Computed values

- Ga4BiAs3 (Amm2): r²SCAN+rVV10 gravimetric heat capacity (T = 300 K) 0.265 J/g·K
- Y3ScO6 (Ia-3): r2SCAN gravimetric heat capacity (T = 300 K) 0.495 J/g·K
- 2H-molybdenum diselenide (P6_3/mmc, no. 194): r²SCAN+rVV10 gravimetric heat capacity (T = 300 K) 0.271 J/g·K
- HgCdTe2 (R3m): r²SCAN+rVV10 gravimetric heat capacity (T = 300 K) 0.172 J/g·K